Simulation summary

Q: What does r2SCAN give for TiSnBi [Fddd]?
A: The EFG tensor eigenvalue V_zz for Ti is -4.39 ×10²¹ V/m², the Ti quadrupolar asymmetry parameter η_Q is 0.43, the Ti quadrupolar coupling magnitude is 26.2 MHz, the highest pure quadrupole resonance frequency of titanium is 5.51 MHz, the EFG tensor eigenvalue V_zz for Sn is -28.2 ×10²¹ V/m² and the Sn quadrupolar asymmetry parameter η_Q is 0.49.

Task: estimate the PET-OMat-S (machine-learned potential) result for ZrRh2Ga [I4/mmm].
Answer: Hill shear modulus 65.55 GPa, Young's modulus (Voigt–Reuss–Hill average) 175.2 GPa, C11 234.5 GPa, C12 150.0 GPa, C13 150.6 GPa and C33 238.3 GPa

Q: What does r²SCAN with HSE06 band edges give for the point defect Si(P) in monoclinic Ca3Ge2P4 [P2_1/c, #14] (4e site (0.49, 0.2, 0.77))?
A: The emission linewidth at 300 K for electron capture by the 0 charge state is 0.25 eV.

Q: What does PBEsol on HSE06 bands give for conduction electrons in cubic cuprous oxide [Pn-3m, #224]?
A: The carrier drift mobility (300 K) is 310 cm2/V·s, the weighted mobility μ_w at 300 K is 250 cm2/V·s, the carrier diffusion coefficient at 300 K is 8.0 cm²/s, the carrier momentum relaxation time τ_m at T = 300 K is 150 fs, the relative contribution of the acoustic branches to electrical resistivity (nearest 5%) is 15 and the conductivity effective mass at 300 K is 0.88 m₀.